DFT results

CdBaS2 (Pnma)
functional: HSE06+D3
net magnetic moment: 0.00 μB per formula unit

6H-NiTlF3
functional: r²SCAN
total spin moment: 0.67 μB per formula unit

Pd5CrTe (P4/mmm)
functional: MVS
total spin moment per formula unit: 0.00 μB

Ni3Fe (P4/mmm)
functional: GGA-PBEsol
remark: not the ground state
net magnetic moment: 0.31 μB per formula unit

VCoCuAl (P4mm)
functional: GGA-PBEsol
total magnetization per formula unit: 0.00 μB

greenockite (cadmium(II) sulfide)
functional: HSE06+D3
net magnetic moment: 0.00 μB/formula unit

ScAlZrSe5 (Pnma)
functional: r2SCAN+rVV10
net moment: 0.00 μB/formula unit

Mg3Sb2 (P-3m1)
functional: r2SCAN+rVV10
total magnetic moment: 0.00 μB per formula unit